Computed values

| Crystal | Space group | Functional | Result |
|---|---|---|---|
| KSnAsTe | Pca21, No. 29 | DFT-r2SCAN | cell volume V (16 atoms) 586.2 Å³ |
| TiCuAl5 | Cm, No. 8 | SevenNet-0 (machine-learned potential) | volume of the unit cell (Z = 2) 220.3 Å³ |
| YInS2 | R3m, No. 160 | r2SCAN+rVV10 | volume of the conventional unit cell (hexagonal axes) 305.5 Å³; number of atoms in the cell 12 |
| InCrS2 | Cm, No. 8 | r2SCAN+rVV10 | unit cell volume (Z = 4) 332.0 Å³ |
| B2 YIr | Pm-3m, No. 221 | LAK | cell volume 41.49 Å³; number of atoms in the cell 2 |
| Na14Bi5 | I4/m, No. 87 | DFT-r2SCAN | volume of the unit cell (38 atoms) 1086 Å³ |
| Li3MgTaO5 | P-1, No. 2 | DFT-r2SCAN | unit-cell volume (20 atoms) 187.4 Å³ |
| RbYSeTe | R3m, No. 160 | DFT-PBEsol | volume of the conventional unit cell (hexagonal axes) 392.1 Å³; number of atoms in the cell 12 |
| Ti2WAl3 | P-3m1, No. 164 | mBEEF | unit-cell volume 92.50 Å³; number of formula units Z 1 |
| Ca2AsP3N8 | P1, No. 1 | DFT-PBEsol | conventional cell volume (Z = 1) 169.3 Å³; volume per atom 12.10 Å³ |
| In2NAs | P-4m2, No. 115 | DFT-PBEsol | unit-cell volume 84.59 Å³; number of atoms in the cell 4 |
| Dy2V3Ir | P63/mmc, No. 194 | DFT-PBE | unit-cell volume (Z = 2) 218.0 Å³ |
| Ge3Si5 | Pmm2, No. 25 | DFT-PBEsol | cell volume V 167.7 Å³; number of atoms in the cell 8; volume per atom 20.96 Å³ |
| HfTiW2Si4 | Pmmm, No. 47 | r2SCAN+SOC | unit cell volume (8 atoms) 119.6 Å³; volume per atom 14.96 Å³ |
| SnGe7Se8 | Cm | rev-vdW-DF2 | unit cell volume 768.2 Å³; number of formula units Z 2 |
| Cs2HfW2TeO12 | C2/m, No. 12 | DFT-HSE06 | volume of the conventional unit cell (36 atoms) 558.7 Å³ |
| Ag3BiO3 | R3c, No. 161 | PBE+D3 | cell volume V (hexagonal axes) 710.9 Å³; number of formula units Z 6 |
| MgHg2Cd2S5 | Imm2 | PET-OMAD-S (machine-learned potential) | cell volume V (20 atoms) 489.8 Å³ |
| NaIrTl2H6 | Fm-3m, No. 225 | DFT-r2SCAN | unit cell volume (40 atoms) 534.0 Å³; volume per atom 13.35 Å³ |
| Al2B4N3As3 | Amm2, No. 38 | rev-vdW-DF2 | cell volume V (24 atoms) 362.3 Å³; volume per atom 15.10 Å³ |
| thortveitite-type cadmium pyroarsenate | - | DFT-PBEsol | unit-cell volume (Z = 2) 301.9 Å³ |
| Ag4CuAu3Sb4 | I-42m, No. 121 | DFT-HSE06 | cell volume (Z = 2) 499.8 Å³ |
| VO(PO4) (vanadyl phosphate) | P4/nmm, No. 129 | DFT-r2SCAN | conventional cell volume 164.8 Å³; number of formula units Z 2 |
| GaCl3 (gallium trichloride) | C2/m, No. 12 | DFT-r2SCAN | unit cell volume 497.1 Å³; number of formula units Z 4 |